Simulation summary

MACE-MPA-0 (machine-learned potential) run on Ba2 Ca1 Ge4 O12 Pb1 [#139] finished: unit cell volume (Z = 2) = 481.2 Å³